We ran WC on PtRh₂Y₃ (No. 123) (cell parameters taken from Sc₃Rh₂Pt) (remark: doubtful) and found that its N(E) within ~0.2 eV of E_F is 0.417 states/eV per atom.

We ran r2SCAN on Ba₂PPt₆Si (No. 166) and found that its atomic volume is 20.5 Å³ per atom.

We ran HSE06+D3 on Cu₂SiSrTe₄ (No. 121) and found that its atomic volume is 26.8 Å³ per atom.

When AsMgPdPt₄ (No. 123) is calculated with r2SCAN, the electric field gradient (EFG) V_zz at magnesium nuclei is -0.30 ×10²¹ V/m², the quadrupole asymmetry parameter for magnesium is 0.00, the modulus of the magnesium nuclear quadrupole coupling e²Qq/h is 1.45 MHz, the highest-frequency Mg NQR line is 0.434 MHz, the electric field gradient (EFG) V_zz at arsenic nuclei is 3.64 ×10²¹ V/m² and the quadrupole asymmetry parameter for arsenic is 0.00.

When CoO₁₄S₂Te₂Y₂ (No. 2) is calculated with r2SCAN+U, the energy above the convex hull is 0.0 meV atom⁻¹, the density is 4.52 g/cc and the heat of formation with spin-orbit effects included is -2.136 eV per atom.

When Li10Zn4O9 (P42/nmc) (+1% biaxial strain in the (001) plane) is calculated with rigid-ion Morse (force field), the atomic volume is 9.6 Å³ per atom.

When Cu₂O₅Tm₂ (No. 33) is calculated with r2SCAN+U, the average QTAIM charge of Tm is 2.21 e, the average QTAIM charge of Cu is 1.12 e and the average QTAIM charge of O is -1.33 e.

When MgSc₈Zr₂ (No. 12) is calculated with r2SCAN, the bulk elastic modulus is 57 GPa.

We ran r2SCAN on Ag₅AsPd₆ (No. 71) and found that its atomic volume is 16.0 Å³ per atom.

When Ag₂MgZn₉ (No. 191) is calculated with r2SCAN, the silver 4d density of states at the Fermi energy per eV per silver atom is 0.026 and the zinc 3d density of states at the Fermi energy per eV per zinc atom is 0.004.

When K₂MgNpO₆ (No. 225) is calculated with r2SCAN, the interband contribution to ε_2 at 3 eV is 3.4 and the interband contribution to ε_2 at 5 eV is 3.1.

We ran HSE06 with spin–orbit coupling on free holes in WZ InP and found that its maximum power factor per unit relaxation time (PF/τ) at 300 K is 6.5 ×10¹⁰ W/(m K² s), its maximum power factor per unit relaxation time (PF/τ) at 600 K is 23 ×10¹⁰ W/(m K² s) and its maximum power factor per unit relaxation time (PF/τ) at 900 K is 46 ×10¹⁰ W/(m K² s).

We ran PBEsol+DMFT on IrSi₂Ti₂ (No. 127) and found that its largest lasting magnetic moment of any d shell in the paramagnetic regime is 0.156 μ_B, its largest instantaneous d-shell magnetic moment is 1.624 μ_B and its effective mass enhancement is 1.152.

We ran r2SCAN with HSE06 band edges on a substitutional Er impurity at the Cu site in tetragonal CuMg2AlSe4 (I-42m, No. 121) and found that its ZPL for capture of a valence-band hole (initial charge state +1) is 1.77 eV, its reorganisation energy λ for hole capture by a centre of charge +1 is 0.25 eV, its avg. phonon energy (h⁺ capture at q = +1) is 34 meV, its lower-bound estimate of the Huang–Rhys parameter S for hole trapping in charge state +1 is 7.4, its ΔE_b (classical, nonradiative hole capture, q = +1) is 2.36 eV and its PL peak position for radiative hole capture by the +1 charge state is 1.53 eV.

We ran r2SCAN+rVV10 on the (001) surface plane of CuK₂NbS₄ (No. 70) (outermost layer K, subsurface 2 S, from the bulk band edges) and found that its surface ionization potential (IP) is 4.85 eV.

When the (001) surface plane of AlAuTa₂ (No. 139) (outermost layer AuAl, subsurface 2 Ta) is calculated with r2SCAN, the workfunction is 4.60 eV.

We ran r2SCAN on 119Sn Mössbauer spectroscopy of MgSn₅ (No. 12) and found that its ⟨δ⟩ relative to CaSnO₃ or SnO₂ is 2.84 mm/s.

We ran PET-OMat-S+D3(BJ) (machine-learned potential) on AlAs₂In₂P (No. 156) (pressure: 6 GPa) and found that its atomic volume is 23.6 Å³ per atom.

We ran r2SCAN+rVV10 shifted to the HSE06 gap on LaScSe3 (Pnma) and found that its calculated optical absorption onset relative to E_g is 1.34 eV, its lowest photon energy with direct absorption coefficient α_dir ≥ 10 μm⁻¹ is 2.47 eV, its absorption coefficient at 589 nm from direct transitions is 2.7 per μm and its limiting efficiency of a 0.5-micrometre-thick solar cell based on the direct absorption spectrum is 5.7 %.

When AgSScSe₂Sr (No. 63) is calculated with r2SCAN, the bulk elastic modulus is 57 GPa.

We ran r2SCAN on Ag₄GeS₆Ti (No. 1) and found that its heat of formation is -0.56 eV per atom.

We ran r2SCAN on CuPbS₃Sc (No. 63) and found that its electron effective mass along a is 0.53 m₀, its electron effective mass along the b axis is 0.82 m₀ and its m_e* along c is 1.2 m₀.

When TiNbAl2 (P4/mmm) is calculated with PBEsol, the heat of formation is -0.38 eV per atom.

When CdS₂Zn (No. 115) is calculated with PBEsol (remark: without LO-TO splitting), the highest phonon wavenumber at q = 0 (without LO–TO splitting) is 314 cm^-1.